| crystal | symmetry | functional | interband ε2 averaged over 800–2500 nm |
|---|---|---|---|
| trigonal Co2Pd | P-3m1 | r2SCAN meta-GGA | 55 |
| monoclinic Mg2Pd5Zn5 | C2/m | r2SCAN meta-GGA | 39 |
| Y4CuSe3 | I4/mmm | r2SCAN meta-GGA | 19 |